Computed values

[DFT-r2SCAN] MgMn2ZnSn2 in P4mm: magnetic moment per formula unit = 7.47 μB
[DFT-r2SCAN] Al4Si3 in P-4m2: total spin moment = 0.00 μB/formula unit
[DFT-r2SCAN] F3 K1 O1 Te1 in No. 4: net magnetisation = 0.00 μB per formula unit
[DFT-r2SCAN] C1 Er2 N2 O2 in No. 164 (remark: 4f moments left out): magnetic moment = 0.00 μB/formula unit
[DFT-r2SCAN] Sc12Co6Sb in Im-3 (remark: the magnetic order is undecided): net moment per formula unit = 0.97 μB
[DFT-r2SCAN] Ac-Pt-Sn compound Ac2PtSn6 in No. 65: total spin moment = 0.00 μB per formula unit
[DFT-PBE] iron palladium (FePd) in No. 194 (remark: another spin order may be lower): total magnetic moment = 3.23 μB per formula unit
[r2SCAN+U] tungsten dioxide (WO2) in No. 53: total spin moment = 0.00 μB per formula unit
[DFT-PBEsol] Ti3Cr3C4 in P3m1 (remark: another spin order may be lower): magnetic moment = 0.92 μB/formula unit
[DFT-r2SCAN] Sc-V-Ni compound Sc2VNi9 in No. 123: total spin moment = 0.30 μB per formula unit
[DFT-r2SCAN] scandium iron silicide (Sc2FeSi2) in No. 12: magnetic moment = 0.00 μB per formula unit
[r2SCAN+U] Na2SrCoO4 in I-42m: total spin moment = 5.00 μB per formula unit
[DFT-r2SCAN] Y-Ir-Al compound YIrAl in No. 189: net moment per formula unit = 0.00 μB
[AM05] Co-Pt-Pd compound CoPt2Pd2 in No. 139: magnetic moment = 3.03 μB per formula unit
[r2SCAN+rVV10] sodium tungsten chloride (Na2WCl6) in No. 14: net magnetisation = 0.00 μB per formula unit
[DFT-r2SCAN] As2 Ba2 Cr3 O2 in No. 139: total spin moment = 0.00 μB/formula unit